With r2SCAN meta-GGA, we obtain for a C interstitial ($\mathrm{C_{i}}$) in Hf$_{18.18}$Si$_{18.18}$N$_{18.18}$O$_{45.45}$ glass (site-mean value, E$_F$ = 0 eV relative to the VBM, graphite as the carbon reservoir) (remark: the same calculation in HSE06 failed its lab check in oxides; a learned potential made the glass) a formation energy of the +3 charge state of -0.12 eV, a formation energy of the +2 charge state of -0.33 eV, a formation energy of the +1 charge state of 1.47 eV, a formation energy of the 0 charge state of 2.97 eV, a formation energy of the -1 charge state of 5.00 eV and a formation energy of the -2 charge state of 7.03 eV.